DFT results

When monoclinic Fe2O5Te (P2_1/c, #14) is calculated with r2SCAN+U, the closest Te–O contact distance is 1.88 angstrom and the closest Fe–O contact distance is 1.91 angstrom.
When As_i in 4H-carborundum (P6_3mc, #186) (in the growth environment that most promotes this defect) is calculated with r2SCAN with HSE06 band edges (remark: further charges may be stable), the formation energy at the VBM for charge state -2 is 17.58 eV and the formation energy at the VBM for charge state -3 is 20.96 eV.
When tetragonal Zn3MgBa2Si4 (P-4m2, #115) is calculated with r2SCAN meta-GGA, the Re ε_r at 633 nm wavelength is 9.4 and the imaginary part of the dielectric function at 633 nm is 17.
We ran non-SCC DFTB (tight binding) on high quartz (silicon(IV) oxide) (+2.4% axial strain in the [0001] direction) and found that its ΔE vs. the undeformed cell is 2.329 meV per atom and its σ (uniaxial, tension positive) is 2.464 GPa.
When ZnVAsO6 (P-31c) is calculated with r2SCAN + spin-orbit coupling, the intrinsic carrier density at 900 K is 3.3e+16 per cm³.
We ran r2SCAN+rVV10 on monoclinic C17H13NO4 (P2_1, #4) and found that its closest H–O contact distance is 1.06 angstrom, its closest H–N contact distance is 1.07 angstrom, its closest C–H contact distance is 1.08 angstrom, its closest C–O contact distance is 1.23 angstrom, its closest C–N contact distance is 1.31 angstrom and its C–C nearest-neighbor distance is 1.34 angstrom.
When trigonal Ag3Pd2Ca4 (P-3m1, #164) is calculated with r2SCAN meta-GGA, the free-carrier plasma energy without interband screening is 4.26 eV, the lowest principal unscreened plasma frequency is 4.13 eV, the lowest bulk plasmon energy is 9.83 eV, the LSPR quality factor −ε′/ε″ (λ = 633 nm) is 1.1, the solar absorptivity of the opaque material is 32 % and the visible transmittance T_vis at a film thickness of 10 nm is 45 %.
When LaYZn2Ga2 (P3m1) is calculated with r2SCAN meta-GGA, the Re ε_r at 633 nm wavelength is -3.8 and the imaginary part of the dielectric function at 633 nm is 18.
When a Cr contact on AlGaAs2 (110) is calculated with r2SCAN with HSE06 band edges (remark: this method failed a lab check: a barrier's change between two contacts on one III–V crystal; this method failed a lab check: a barrier's change between two nitrides or other such compounds on Si or Ge), the n-type barrier height is 0.547 eV and the p-type barrier height is 1.19 eV.
We ran DFT (PBEsol) on orthorhombic Pb2Sn3S2Se3 (Imm2, #44) and found that its V/N is 26.1 Å³ per atom.
When rhombohedral Fe2C3O9 (R3, #146) is calculated with r2SCAN+U, the hole eff. mass (c direction) is 22 mₑ.
We ran r2SCAN+rVV10 on monoclinic FeMnNiS3 (P2_1/m, #11) (300 K) (remark: metallic, and in good metals electrons carry most of the heat; the lattice part leaves out scattering by electrons, so may be too high) and found that its a-axis lattice thermal conductivity of a single 100 nm grain is 1.4 W/(m·K), its lattice contribution to the thermal conductivity along b within one grain of size 100 nm is 3.0 W/(m·K) and its lattice contribution to the thermal conductivity along c within one grain of size 100 nm is 2.0 W/(m·K).
We ran r2SCAN meta-GGA on KCa2TcN4 (Pmn21) and found that its electric field gradient V_zz at K is 1.25 ×10²¹ V/m², its quadrupole asymmetry parameter for potassium is 0.60, its size of the K NMR quadrupolar coupling C_Q is 1.82 MHz, its highest-frequency K NQR line is 0.962 MHz, its electric field gradient V_zz at Ca is -3.66 ×10²¹ V/m² and its quadrupole asymmetry parameter for calcium is 0.30.
When orthorhombic Gd2NF3 (Ibam, #72) is calculated with HSE06 hybrid DFT, the calculated VBM–CBM gap is 4.05 eV.
When triclinic SbPS (P1, #1) is calculated with r2SCAN+rVV10, the stiffness matrix element C11 is 29.1 GPa, the stiffness matrix element C12 is 4.8 GPa, the stiffness matrix element C13 is 21.6 GPa, the stiffness matrix element C22 is 29.2 GPa, the stiffness matrix element C23 is 14.5 GPa and the stiffness matrix element C33 is 77.3 GPa.
We ran r2SCAN meta-GGA on YZr2In (P4/mmm) and found that its electric field gradient V_zz at In is 0.18 ×10²¹ V/m², its quadrupole asymmetry parameter for indium is 0.00, its size of the In NMR quadrupolar coupling C_Q is 3.32 MHz and its highest-frequency In NQR line is 0.553 MHz.